Simulation summary

formula & space group & method & result \\
\hline
NbTiO4 & Pnc2 & r²SCAN+U & cell volume (12 atoms) 135.6 Å³; volume per atom 11.30 Å³ \\
GaCuSTe & Pm & PET-OMat-S (machine-learned potential) & cell volume 216.2 Å³; number of atoms in the cell 8 \\